Computed values

Cd4Zn2Se3STe2 (No. 5)
functional: r2SCAN meta-GGA
unit cell volume: 673.9 Å³
number of formula units Z: 2

HfZr2SiO8 (C2/m)
functional: SevenNet-0+D3(BJ) (machine-learned potential)
unit cell volume: 278.1 Å³
number of atoms in the cell: 24